Computed values

LiMgCr(PO4)2 in Cm (temperature: 300) was studied in Boltzmann equation in the hybrid HSE06 (remark: without scattering by spins), where its mean lattice thermal conductivity at 300 K by the Boltzmann equation in HSE06 equals 7.81 W/(m K), its lattice thermal conductivity in its worst direction at 300 K by the Boltzmann equation in HSE06 equals 5.00 W/(m K) and its ratio of the best direction's lattice thermal conductivity to the worst's at 300 K by the Boltzmann equation in HSE06 equals 1.88.